NaLiNiPO4F (P21/c), at 300 kelvin by r2SCAN+U → lattice contribution to the thermal conductivity parallel to a 2.2 W m-1 K-1, lattice thermal conductivity along [010] 2.4 W m-1 K-1, κ_lat (c axis) 2.6 W m-1 K-1
In3Zr5 (Fmmm) by DFT (r2SCAN) → orbital-resolved DOS at E_F for Zr 4d (eV⁻¹ per Zr atom) 1.05, orbital-resolved DOS at E_F for In 5s (eV⁻¹ per In atom) 0.016, orbital-resolved DOS at E_F for In 5p (eV⁻¹ per In atom) 0.28
Mn5TiP6O24 (P1) by r2SCAN+U → elastic constant C45 0.0 GPa, elastic constant C46 -10.5 GPa, elastic constant C56 -0.1 GPa
SnAl4Ru5 (P4/mmm) by DFT (r2SCAN) → imaginary part of the interband dielectric function at 0.5 eV 26, imaginary part of the interband dielectric function at 0.75 eV 4.9, imaginary part of the interband dielectric function at 1 eV 2.6, imaginary part of the interband dielectric function at 1.25 eV 2.0, imaginary part of the interband dielectric function at 1.5 eV 2.1, imaginary part of the interband dielectric function at 2 eV 5.4
ZrCo5Ga7 (Imm2) by DFT (r2SCAN) → zirconium site moment 0.07 μB
IrNa4SbO6 (C2) by DFT (r2SCAN) → volume 11.5 A^3/atom
Pt3TiS3Te4Se (Cm), +0.8% (100) biaxial strain by rev-vdW-DF2 → density of electronic states g(E) within roughly 0.4 eV on either side of the Fermi level 0.324 states/eV per atom, E_strained − E_unstrained 1.095 meV atom⁻¹, mean in-plane stress (negative in compression) 0.939 GPa
Sn2UK3Te6 (C2/m) by r2SCAN+rVV10 → computed direct band gap 0.44 eV, computed band-gap energy (incl. SOC) 0.43 eV
Pd2Co9Fe (P3m1) by DFT (LDA) → total magnetic moment per atom 1.44 μ_B/atom
Ti4Cu3LaO12 (Im-3) by r2SCAN+U → highest nuclear quadrupole resonance frequency of oxygen 0.473 MHz
AlHg2CuS4 (I-4), Mg dopant on an Al site (Mg(Al)), optimal growth conditions for forming the defect by r2SCAN with HSE06 band edges → formation energy (E_F = E_g/2) 0.57 eV
Sr2RuSbO6 (P21/c) by DFT (r2SCAN) → modulus of rigidity (G) 59.3 GPa, elastic modulus 159 GPa, ν 0.34, crystallographic density D_x 6.46 g/cm³, K 167 GPa, universal anisotropy index A^U 0.27
CIN (R3m), at 3 GPa by HSE12 → computed lowest direct bandgap 5.862 eV
Ti5Nb5V2 (C2/m) by DFT (r2SCAN) → computed band gap 0.00 eV
Al16Pt7Zr6 (Fm-3m) by DFT (r2SCAN) → ω_max 411 cm⁻¹, average phonon frequency ⟨ω⟩ 221 cm⁻¹, Debye characteristic temperature from the first moment of the phonon spectrum 424 K, max. phononic bandgap width 17 cm⁻¹, zero-point energy 41.1 meV atom⁻¹, specific heat capacity at constant volume c_V (T = 298 K) 0.276 J/(g K)
BaAu2F8 (I422) by DFT (r2SCAN) → Ba c-axis RMS displacement at 298 K 0.120 Å, r.m.s. amplitude of thermal vibration of Ba transverse to the c-axis at T = 298 K 0.138 Å, Au c-axis RMS displacement at 298 K 0.149 Å, r.m.s. amplitude of thermal vibration of Au transverse to the c-axis at T = 298 K 0.126 Å, F c-axis RMS displacement at 298 K 0.197 Å, r.m.s. amplitude of thermal vibration of F transverse to the c-axis at T = 298 K 0.180 Å
Cu2In2O5 (Pna21), (100) surface, ending in half a plane of O over Cu, In, half a plane of O, O, 2 O, In, Cu, Cu, In, 2 O, O, 2 O, In, Cu, Cu, In, 2 O and O, from the bulk band edges by hybrid DFT (HSE06) → conduction band minimum below the vacuum level 4.50 eV
InBiLa2O7 (Imma) by DFT (r2SCAN) → volume 14.8 A^3/atom
SnGa2MgO6 (R3), valence-band holes by r2SCAN + SOC → thermoelectric power at room temperature and a carrier density of 1e+18 cm⁻³ 743 μV/K, thermoelectric power at room temperature and a carrier density of 1e+19 cm⁻³ 545 μV/K, thermoelectric power at room temperature and a carrier density of 1e+20 cm⁻³ 349 μV/K, thermoelectric power at room temperature and a carrier density of 1e+21 cm⁻³ 165 μV/K
zinc-blende BeO, (110) facet by DFT (r2SCAN) → surface ionization potential 7.55 eV
Al2Cu3Ti (P4/mmm) by DFT-PBEsol → volume 13.2 A^3/atom
IrFe4Ti (F-43m), ↑↑ spin arrangement by DFT-PBEsol → volume 11.9 A^3/atom
NiLa (Cmcm) by DFT (r2SCAN) → modulus of rigidity (G) 13 GPa, elastic modulus 37 GPa
Pd3P2Se6S2 (P-3m1) by r2SCAN+rVV10 → modulus of rigidity (G) 10.0 GPa, elastic modulus 25.5 GPa, ν 0.27, crystallographic density D_x 4.69 g/cm³, K 18.4 GPa, universal anisotropy index A^U 0.49